First-principles data

orthorhombic cesium lanthanum zinc telluride CsLaZnTe₃ (No. 63), H interstitial by r2SCAN+rVV10, against HSE06's band edges -> defect's donor level, below the conduction-band bottom 1.34 eV, defect's acceptor level, above the valence-band top 0.93 eV, defect's deepest level, from the nearer band edge 0.93 eV
orthorhombic mercury(II) bromide iodide (No. 59), H interstitial by r2SCAN+rVV10, against HSE06's band edges -> defect's donor level, below the conduction-band bottom 0.34 eV, interstitial hydrogen's acceptor level above the valence-band top 1.61 eV, defect's deepest level, from the nearer band edge 0.34 eV
Li3Mg2SbTe2 (I-4m2), interstitial H by r2SCAN, against HSE06's band edges -> defect's donor level, below the conduction-band bottom 1.43 eV, defect's acceptor level, above the valence-band top 1.14 eV, defect's deepest level, from the nearer band edge 1.14 eV
Al5As4P (Cmc21), interstitial H by r2SCAN, against HSE06's band edges -> defect's donor level, below the conduction-band bottom 1.55 eV, interstitial hydrogen's acceptor level above the valence-band top 0.89 eV, defect's deepest level, from the nearer band edge 0.89 eV
PdSO4 (C2/c), P on S's site by r2SCAN, against HSE06's band edges -> defect's donor level, below the conduction-band bottom 3.15 eV, dopant's acceptor level above the valence-band top 1.46 eV, defect's deepest level, from the nearer band edge 1.46 eV
K2Tc3Se6 (C2/c), interstitial H by r2SCAN, against HSE06's band edges -> defect's donor level, below the conduction-band bottom 0.27 eV, defect's deepest level, from the nearer band edge 0.27 eV